Task: estimate the r2SCAN result for tetragonal CuPt6Ta [P4/mmm].
Answer: field gradient Vzz (Ta) -2.88 ×10²¹ V/m², field gradient's asymmetry (Ta) 0.00, quadrupole coupling size (Ta) 221 MHz, highest NQR line (Ta) 47.3 MHz, field gradient Vzz (Cu) 1.80 ×10²¹ V/m² and field gradient's asymmetry (Cu) 0.00

Task: estimate the HSE06 + spin-orbit coupling result for free carriers (electrons) in monoclinic ClCuSe2 [P21/c].
Answer: Seebeck coefficient at 300 K (doping 1e+18 per cm³) -488 μV/K, Seebeck coefficient at 300 K (doping 1e+19 per cm³) -294 μV/K, Seebeck coefficient at 300 K (doping 1e+20 per cm³) -129 μV/K and Seebeck coefficient at 300 K (doping 1e+21 per cm³) -43 μV/K

Task: estimate the r2SCAN result for Hf2MnCoIr2Al2 [P-4m2].
Answer: states at the Fermi level per eV per atom of its element (Hf 5d) 0.27, states at the Fermi level per eV per atom of its element (Mn 3d) 0.58, states at the Fermi level per eV per atom of its element (Co 3d) 0.16, states at the Fermi level per eV per atom of its element (Ir 5d) 0.20 and states at the Fermi level per eV per atom of its element (Al 3p) 0.16

Q: What does r2SCAN give for orthorhombic AgNiS4Sn [Imma]?
A: The field gradient Vzz (Sn) is -6.81 ×10²¹ V/m² and the field gradient's asymmetry (Sn) is 0.16.

Q: What does MACE-MPA-0 (machine-learned potential) give for InCr4NiSe8 [F-43m]?
A: The shear modulus (Hill average) is 23.27 GPa, the Young's modulus (Hill average) is 62.37 GPa, the elastic constant C11 is 88.62 GPa, the elastic constant C12 is 53.32 GPa, the elastic constant C44 is 27.99 GPa and the Poisson's ratio (Hill average) is 0.340.

Q: What does r2SCAN give for the (10-10) hexagonal AgGdGe surface [P-62m] (top layer half a layer of AgGdGe, then Ag)?
A: The work function is 3.6 eV.

Task: estimate the r2SCAN+U result for monoclinic Br5CsLiPu [C2/c].
Answer: band centre from the valence band top (filled shells, Br 4p) -1.94 eV

Task: estimate the r2SCAN result for Cu6AuGe [P-6m2].
Answer: nearest neighbours (Cu–Cu) 2.53 Å, nearest neighbours (Cu–Ge) 2.62 Å and nearest neighbours (Cu–Au) 2.63 Å

Task: estimate the r2SCAN and r2SCAN+rVV10 result for triclinic LiC5H3O4N2·H2O [P1].
Answer: static dielectric constant 4

Task: estimate the PET-OMAD-S+D3(BJ) (machine-learned potential) result for orthorhombic AlN6Sc4Y [Pmmm] (remark: without LO-TO splitting).
Answer: highest zone-center phonon frequency 702 cm⁻¹

Q: What does r2SCAN give for orthorhombic Al5Co2Li4 [Cmcm]?
A: The shear modulus is 50 GPa and the Young's modulus is 115 GPa.

Q: What does r2SCAN+rVV10 give for Ba2MnScTe5 [Cmc21] (remark: metallic, and in good metals electrons carry most of the heat)?
A: The bulk over shear modulus is 2.32, the longitudinal sound speed is 3.05 km/s, the transverse sound speed is 1.60 km/s, the mean sound speed is 1.79 km/s, the Debye temperature is 164 K and the minimum lattice thermal conductivity is 0.33 W/(m K).

Task: estimate the r2SCAN result for orthorhombic O7Sc3Ta [Cmcm] (remark: has imaginary modes).
Answer: most imaginary phonon frequency -163 cm-1 and highest phonon frequency 937 cm-1

Task: estimate the LDA result for SrCoHgGa2 [P4/mmm].
Answer: formation energy -0.4 eV per atom

Task: estimate the r2SCAN result for trigonal Ag3Ga6Zn [P-3m1].
Answer: absorption of a small sphere in water (400 to 700 nm) 5.2 μm²/μm³ and absorption of a small sphere in water (700 to 1350 nm) 1.9 μm²/μm³

Q: What does r2SCAN give for the (112) surface of TiRh [P4/mmm]?
A: The work function is 3.7 eV.